Simulation summary

## rhombohedral TmRhS<sub>3</sub> (R-3, #148)
r2SCAN results
remark: 4f moments left out
magnetic moment per formula unit: 0.00 μB

## tetragonal CuCl (P4<sub>2</sub>/m, #84)
r²SCAN+rVV10 results
magnetic moment per formula unit: 0.00 μB

## IrCu (Fd-3m)
r2SCAN results
magnetic moment per formula unit: 0.00 μB

## tetragonal LiB<sub>3</sub>C (P4/mbm, #127)
r2SCAN results
magnetic moment per formula unit: 0.00 μB

## monoclinic Fe<sub>2</sub>InO<sub>4</sub> (C2/m, #12)
r2SCAN results
magnetic moment per formula unit: 0.00 μB

## orthorhombic Ru<sub>4</sub>GaAl<sub>4</sub>Ge (Pmm2, #25)
r2SCAN results
magnetic moment per formula unit: 0.00 μB

## Pd6SnBi2 (I4mm)
r2SCAN results
magnetic moment per formula unit: 0.00 μB

## beta-Li<sub>3</sub>N
HSE06 results
magnetic moment per formula unit: 0.00 μB

## orthorhombic Ni<sub>2</sub>Sc<sub>2</sub>O<sub>5</sub> (Cmcm, #63)
r²SCAN+U results
magnetic moment per formula unit: 0.00 μB

## SrSn2NiF8 (P2/m)
HSE06 results
remark: another spin order may be lower
magnetic moment per formula unit: 2.00 μB

## trigonal MgMnZr<sub>2</sub>O<sub>5</sub>N (P31m, #157)
r²SCAN+U results
remark: the magnetic order is undecided
magnetic moment per formula unit: 1.33 μB

## orthorhombic CsCrBr<sub>2</sub>Cl (Pbcn, #60)
r²SCAN+rVV10 results
magnetic moment per formula unit: 0.00 μB

## orthorhombic AgFeMnO<sub>4</sub> (Pnma, #62)
r2SCAN results
remark: another spin order may be lower
magnetic moment per formula unit: 8.00 μB

## tetragonal VNi<sub>7</sub>Sb<sub>2</sub>As<sub>2</sub> (I4/mmm, #139)
r2SCAN results
magnetic moment per formula unit: 0.81 μB

## cubic LiYb<sub>2</sub>Pb (Fm-3m, #225)
r2SCAN results
magnetic moment per formula unit: 0.00 μB

## monoclinic Mn<sub>2</sub>FeOs<sub>2</sub>Ir (C2/m, #12)
r2SCAN results
magnetic moment per formula unit: 0.09 μB

## tetragonal Ce<sub>10</sub>S<sub>19</sub> (P4<sub>2</sub>/n, #86)
r2SCAN results
magnetic moment per formula unit: 10.00 μB

## rock-salt YbAs
revPBE results
magnetic moment per formula unit: 0.00 μB

## hexagonal NaSrAs (P-62m, #189)
r²SCAN+rVV10 results
magnetic moment per formula unit: 0.00 μB

## Lu3Pd3Bi2As (P-62m)
r2SCAN results
magnetic moment per formula unit: 0.00 μB

## tetragonal CaCoN (P4<sub>2</sub>/mmc, #131)
r2SCAN results
magnetic moment per formula unit: 0.00 μB

## trigonal BaIrSiO<sub>6</sub> (P312, #149)
LDA results
magnetic moment per formula unit: 0.17 μB

## cubic MnRhSb (F-43m, #216)
PBE results
magnetic moment per formula unit: 3.37 μB

## rhombohedral Ca<sub>3</sub>Zn<sub>3</sub>Al<sub>9</sub>Te<sub>20</sub> (R3, #146)
r2SCAN results
magnetic moment per formula unit: 0.00 μB

## orthorhombic Nb<sub>2</sub>CoAl<sub>3</sub> (Cmmm, #65)
mBEEF results
remark: another spin order may be lower
magnetic moment per formula unit: 1.61 μB

## tetragonal YPt<sub>3</sub>Ge (P4mm, #99)
r2SCAN results
magnetic moment per formula unit: 0.00 μB

## monoclinic Y<sub>2</sub>IrGe (P2<sub>1</sub>/m, #11)
r2SCAN results
magnetic moment per formula unit: 0.00 μB

## cubic Ni<sub>4</sub>N (Pm-3m, #221)
OFR2 results
magnetic moment per formula unit: 1.40 μB

## orthorhombic SrCr<sub>3</sub>Ga<sub>5</sub> (Pnma, #62)
r2SCAN results
magnetic moment per formula unit: 0.00 μB

## tetragonal Na<sub>3</sub>CoO<sub>2</sub> (P4<sub>2</sub>/mnm, #136)
PBEsol results
remark: other calculations of this phase find no net moment
magnetic moment per formula unit: 2.00 μB

## monoclinic Na<sub>2</sub>ThPuSe<sub>4</sub> (P2/m, #10)
r²SCAN+rVV10 results
magnetic moment per formula unit: 0.00 μB

## cubic Pd<sub>2</sub>CuAl (Fm-3m, #225)
r2SCAN results
magnetic moment per formula unit: 0.00 μB